[r2SCAN] Li₄CuBeGe₂ in P6̄m2, #187: net magnetic moment = 0.00 μB/formula unit
[r2SCAN] K₄Cu₃F₈ in I4/mmm, #139 (remark: the magnetic order is undecided): net magnetic moment = 1.00 μB/formula unit
[r2SCAN] Co₂RhIr in P4mm, #99: net magnetic moment = 0.00 μB/formula unit
[r2SCAN+rVV10] Fe(OH)Cl₂·H₂O in P1, #1: net magnetic moment = 0.00 μB/formula unit
[r2SCAN+rVV10] Mg₂VN₃ in Cmc2₁, #36: net magnetic moment = 0.00 μB/formula unit
[optB88-vdW] HfTi₂Li₃ in P4/mmm, #123 (remark: another spin order may be lower): net magnetic moment = 1.45 μB/formula unit
[r2SCAN] LuThPt₂ in Pmn2₁, #31: net magnetic moment = 0.00 μB/formula unit
[r2SCAN] Sr3GeBr2 in Immm: net magnetic moment = 0.00 μB/formula unit
[r2SCAN+rVV10] spinel CuCo₂Se₄: net magnetic moment = 0.00 μB/formula unit
[MGGAC] Ni₇Ir in P4/mmm, #123 (remark: another spin order may be lower): net magnetic moment = 5.47 μB/formula unit
[PBEsol] Li₂ZnMo₂N₄ in R3m, #160: net magnetic moment = 0.00 μB/formula unit
[PBEsol] WMn in R3̄m, #166 (remark: not the ground state; doubtful): net magnetic moment = 1.10 μB/formula unit
[HSE06] Ni₃Fe in P6₃/mmc, #194 (remark: doubtful: the run may have ended in a false, metastable or unconverged electronic or spin state): net magnetic moment = 5.45 μB/formula unit
[vdW-DF2] Cu₂MnAl Heusler alloy in Fm3̄m, #225: net magnetic moment = 3.53 μB/formula unit
[PBEsol] VTiSi in F4̄3m, #216 (remark: another spin order may be lower): net magnetic moment = 3.41 μB/formula unit
[PBEsol] HfFeIr2Co2Ga2 in P-4m2 (remark: another spin order may be lower): net magnetic moment = 3.91 μB/formula unit